Q: What does r2SCAN with HSE06 band edges give for the V_Ga defect in strontium gallate in No. 14 (at (0.35, 0.14, 0.57) on a 4e lattice site) (remark: further charges may be stable)?
A: The unpaired electron number in the q = +2 state is 1, the unpaired electron number in the q = +1 state is 0.00, the unpaired electron number in the q = 0 state is 1, the unpaired electron number in the q = -1 state is 0.00 and the unpaired electron number in the q = -3 state is 0.00.

Q: What does r2SCAN give for MnNiGa2 in P4/mmm?
A: The d(log moment)/d(log volume) is 1.22.

Task: estimate the r2SCAN+rVV10 result for vacancy-ordered double perovskite cesium hafnium iodide.
Answer: one-dimensional r.m.s. amplitude of vibration of cesium atoms at 298 K 0.196 Å, one-dimensional r.m.s. amplitude of vibration of hafnium atoms at 298 K 0.141 Å and one-dimensional r.m.s. amplitude of vibration of iodine atoms at 298 K 0.176 Å

Task: estimate the r2SCAN result for Sr5W2N7 in P-1.
Answer: bulk elastic modulus 74 GPa

Task: estimate the HSE06 result for CsK2InCl6 in R3.
Answer: theoretical bandgap 5.27 eV

Task: estimate the HSE06 result for CuMgO₂ in No. 141.
Answer: theoretical minimum vertical gap between the valence and conduction bands 3.05 eV

Task: estimate the r2SCAN result for Y3Rh2PdIn3 in P-62m.
Answer: ΔH_f -0.85 eV/atom

Task: estimate the r2SCAN result for Ca₃Ti₂O₇ in No. 60.
Answer: V_zz at the Ti nucleus -1.57 ×10²¹ V/m², asymmetry parameter η of the Ti EFG tensor 0.66, absolute value of eQV_zz/h at the titanium nucleus 9.38 MHz and highest NQR transition frequency for Ti 1.92 MHz

Task: estimate the HSE06+D3 result for Li₂BaGeO₄ in No. 121.
Answer: theoretical minimum vertical gap between the valence and conduction bands 5.84 eV, theoretical E_g^SOC 5.74 eV, ρ 4.79 g/cm3 and formation energy ΔE_cp relative to the most competing phases 34 meV/atom

Q: What does r2SCAN give for the (311) Rb₂PtCd surface in No. 63?
A: The γ_surf is 0.30 J m-2.

Task: estimate the r2SCAN+rVV10 result for Sb₂TeSe₂ in No. 166.
Answer: ratio of bulk modulus to shear modulus 1.62, longitudinal wave speed c_L 3.20 km s⁻¹, sound velocity v_T (shear mode) 1.86 km s⁻¹, mean sound speed 2.07 km s⁻¹, Debye temperature T_D 200 K and minimum phonon thermal conductivity 0.41 W/(m K)

Q: What does r2SCAN give for Rb2U3TcO12 in R-3m?
A: The volume is 17.9 Å³/atom.

Q: What does a photovoltaic cell's simulation (drift-diffusion, with HSE06's gap and AMSET on r2SCAN's bands) give for chalcopyrite silver aluminum telluride?
A: The PCE under a 520 nm laser is 53.2 %, the fill factor (FF) under a 520 nm laser is 85 %, the J_sc/P_in (520 nm laser) is 415 mA/W and the open-circuit voltage under 520 nm laser illumination is 1.50 V.

Task: estimate the r2SCAN result for TiAg₃Zn₁₂ in No. 123.
Answer: average QTAIM charge of Ti 1.19 e, average QTAIM charge of Ag -0.37 e and average QTAIM charge of Zn -0.01 e

Q: What does PBEsol give for Co₅Ni₇B₄ in No. 1 (remark: doubtful: the cells may differ in a second way, such as a distortion that only some of them made, so their differences needn't come from the stated change)?
A: The energy of mixing ΔE_mix (reference states: Ni₃B and Co₃B, both in space group I4̄2m) is 27.98 meV/atom.

Task: estimate the r2SCAN+rVV10 with HSE06 band edges result for Cr₂O₃ (0001)/BaSnF₆ (112̄0).
Answer: valence band discontinuity ΔE_v (positive if higher in Cr₂O₃) 5.40 eV and conduction band discontinuity ΔE_c (positive if higher in Cr₂O₃) 2.19 eV